{"formula": "trigonal KNaPuBr6", "sg": "P-31c", "xc": "r²SCAN+rVV10 shifted to the HSE06 gap", "theoretical optical absorption onset relative to E_g [eV]": 0.10, "optical absorption edge at 10 μm⁻¹ (direct transitions only) [eV]": 3.06, "direct optical absorption coefficient α at λ = 589 nm [per μm]": 0.00, "photovoltaic efficiency limit of a 0.5 μm film from direct optical transitions [%]": 13.3}
{"formula": "tetragonal LiInS2", "sg": "P-4m2", "xc": "r²SCAN+SOC", "harmonic average of the effective mass of holes over crystal directions [m_e]": 0.693}